Formula	Symmetry	Functional	Result
ordered MgGa0.8Al0.2	P4/mmm, #123	r2SCAN meta-GGA	Bader partial charge averaged over Mg sites 1.51 e; Bader partial charge averaged over Ga sites -1.52 e; Bader partial charge averaged over Al sites -1.49 e
Ag3FeF8	P1, #1	r2SCAN+U	Bader partial charge averaged over Ag sites 1.14 e; Bader partial charge averaged over Fe sites 2.12 e; Bader partial charge averaged over F sites -0.69 e
Ba4Pt3	I-43d, #220	r2SCAN meta-GGA	Bader partial charge averaged over Ba sites 1.18 e; Bader partial charge averaged over Pt sites -1.58 e
PtGa8O8	Fm-3m, #225	r2SCAN meta-GGA	Bader partial charge averaged over Pt sites -1.47 e; Bader partial charge averaged over Ga sites 1.52 e; Bader partial charge averaged over O sites -1.33 e